DFT results

Mo4 S6 Se1 Te1 (space group No. 1) by HSE06+D3 -> volume of the unit cell 227.3 Å³, number of formula units Z 1, volume per atom 18.94 Å³
PdNi3Ge4 (space group Pm) by DFT-PBE -> cell volume 117.2 Å³, number of formula units Z 1